K6NaMg7H8F13 (P4mm, No. 99) | DFT (r2SCAN) | total magnetic moment per formula unit 0.00 μB
In2Al2C (R-3m, No. 166) | DFT (r2SCAN) | total spin moment per formula unit 0.00 μB
C11b Zr2Cu | DFT (r2SCAN) | total spin moment 0.00 μB/formula unit
SrHfO3 (Cmcm) | DFT (r2SCAN) | net magnetic moment 0.00 μB per formula unit
Sr8ZrTi6TeO24 (P1, No. 1) | r2SCANh | magnetic moment 0.00 μB per formula unit
LiSrCu2P2 (P-3m1) | DFT (r2SCAN) | magnetic moment 0.00 μB per formula unit
InGaTe (R-3m, No. 166) | r2SCAN+rVV10 | magnetic moment per formula unit 0.00 μB
FeNi4Zn3 (P4/mmm, No. 123) | DFT (r2SCAN) (remark: the magnetic order is undecided) | net magnetic moment 0.00 μB per formula unit
Ni4SbAs3 (P-3m1, No. 164) | DFT-PBEsol | net magnetic moment 0.00 μB per formula unit
FeCo3S8 (R-3) | DFT (r2SCAN) | net magnetic moment 2.91 μB/formula unit
CuMgInTe3 (C222_1, No. 20) | hybrid DFT (HSE06) | net magnetic moment 0.00 μB per formula unit
Cu2WO5 (C2/m, No. 12) | r2SCAN+U | magnetic moment 0.00 μB per formula unit